First-principles data

TiW4 (space group No. 87) by DFT-PBEsol -> cell volume 155.7 Å³, number of atoms in the cell 10
TiSn3O6 (space group No. 123) by DFT (LDA) -> unit cell volume 124.4 Å³, number of formula units Z 1